DFT results

At the r2SCAN meta-GGA level, YAuAl (#62) shows a volume of the conventional unit cell of 248.9 Å³ and a number of atoms in the cell of 12.
At the DFT (PBE) level, Ti4CN (P2/c) shows a volume of the conventional unit cell of 156.9 Å³ and a number of formula units Z of 2.
At the PBEsol+D3 level, NaLiSO (#156) shows a volume of the conventional unit cell of 127.2 Å³ and a number of formula units Z of 2.
At the r2SCAN meta-GGA level, Pd6PbSe2 (I4mm) shows a volume of the conventional unit cell of 327.2 Å³, a number of formula units Z of 2 and a volume per atom of 18.18 Å³.